Calculated properties

Task: estimate the MACE-MPA-0 (machine-learned potential) result for PtSn₃S₇Te [No. 160].
Answer: conventional cell volume (hexagonal axes) 892.2 Å³ and number of formula units Z 3

Task: estimate the PBE result for NiMn₂P₆ [No. 58].
Answer: conventional cell volume (Z = 2) 236.7 Å³

Task: estimate the HSE06 result for B5P2As2Sb [R3m].
Answer: conventional cell volume (hexagonal axes, 30 atoms) 407.7 Å³

Q: What does PBEsol give for Sn₂In₄Au₃ [No. 164]?
A: The conventional cell volume is 213.9 Å³ and the number of formula units Z is 1.

Task: estimate the r²SCAN+rVV10 result for La5Se5S [C2/m].
Answer: conventional cell volume (22 atoms) 656.0 Å³

Task: estimate the r²SCAN+rVV10 result for V₂CsNSe₂ [No. 123].
Answer: conventional cell volume 123.7 Å³ and number of formula units Z 1

Task: estimate the PET-OMAD-S (machine-learned potential) result for Hg₅CdTe₆ [No. 1].
Answer: conventional cell volume 359.3 Å³ and number of atoms in the cell 12

Task: estimate the r2SCAN result for TaCrPb₂O₆ [No. 225].
Answer: conventional cell volume 500.8 Å³ and number of formula units Z 4

Task: estimate the PBEsol result for sulfur trioxide (SO₃) [No. 182].
Answer: conventional cell volume (8 atoms) 60.06 Å³

Task: estimate the HSE06 result for Mg2Cd3STe4 [R3m].
Answer: conventional cell volume (hexagonal axes) 972.9 Å³, number of formula units Z 3 and volume per atom 32.43 Å³

Q: What does PBEsol give for In₂CoZr₃Sc₃ [No. 189]?
A: The conventional cell volume (Z = 1) is 188.5 Å³.

Task: estimate the r2SCAN result for Tl₃NaFr₂Cl₆ [No. 38].
Answer: conventional cell volume (24 atoms) 900.5 Å³

Q: What does r2SCAN give for PdNi₇Ge₈ [No. 2]?
A: The conventional cell volume is 437.4 Å³ and the number of atoms in the cell is 32.

Q: What does HSE06+D3 give for 2H-tin disulfide [No. 164]?
A: The conventional cell volume is 70.05 Å³ and the number of formula units Z is 1.

Q: What does PET-MAD-S 1.6 (machine-learned potential) give for indium antimonide (InSb) [No. 53]?
A: The conventional cell volume is 446.3 Å³ and the number of formula units Z is 8.

Q: What does r2SCAN give for Cu₅Si₂S₇ [No. 9]?
A: The conventional cell volume (Z = 4) is 977.2 Å³.

Q: What does r²SCAN+rVV10 give for Bi₃LaSr₃ [No. 5]?
A: The conventional cell volume (28 atoms) is 1014 Å³ and the volume per atom is 36.23 Å³.

Q: What does PBEsol give for TiGe2O6 [C2]?
A: The conventional cell volume (Z = 2) is 274.5 Å³ and the volume per atom is 15.25 Å³.

Task: estimate the rev-vdW-DF2 result for ZnSiN2 [P-6m2].
Answer: conventional cell volume (Z = 1) 46.94 Å³

Task: estimate the r2SCAN result for HgMgS₂ [No. 166].
Answer: conventional cell volume (hexagonal axes) 289.6 Å³ and number of formula units Z 3

Q: What does r2SCAN give for rock-salt NaBr [Fm-3m]?
A: The conventional cell volume (8 atoms) is 208.7 Å³ and the volume per atom is 26.09 Å³.

Q: What does r2SCAN give for RhCaS₃ [No. 63]?
A: The conventional cell volume (Z = 4) is 366.4 Å³.

Task: estimate the PET-OMat-S (machine-learned potential) result for Sr2MnVO6 [P4/mmm].
Answer: conventional cell volume 120.3 Å³ and number of atoms in the cell 10

Q: What does r2SCAN give for Pb₂OF₂ [No. 137]?
A: The conventional cell volume (Z = 4) is 384.8 Å³ and the volume per atom is 19.24 Å³.

Q: What does r2SCAN give for Al₈GaInAs₈Sb₂ [No. 5]?
A: The conventional cell volume is 982.4 Å³ and the number of formula units Z is 2.

Task: estimate the HSE06 result for MgGeAs2 [I-42d].
Answer: conventional cell volume 393.8 Å³ and number of atoms in the cell 16

Q: What does PET-OMat-S (machine-learned potential) give for WTa₂HfO₁₀ [No. 99]?
A: The conventional cell volume is 207.2 Å³ and the number of formula units Z is 1.

Q: What does PBE+D4 give for aluminum nitride (AlN)?
A: The conventional cell volume (Z = 2) is 41.54 Å³.

Q: What does r2SCAN give for Al₃GaTe₆ [No. 2]?
A: The conventional cell volume is 699.6 Å³ and the number of atoms in the cell is 20.

Q: What does r2SCAN give for Al₂STe₂ [No. 44] (remark: doubtful: two programs disagree under PBEsol)?
A: The conventional cell volume is 296.2 Å³ and the number of atoms in the cell is 10.

Q: What does PBE give for Li₅In₃O₄ [No. 12]?
A: The conventional cell volume (Z = 2) is 365.8 Å³.

Task: estimate the r²SCAN+U result for AgCo2O4 [P2/c].
Answer: conventional cell volume (14 atoms) 167.7 Å³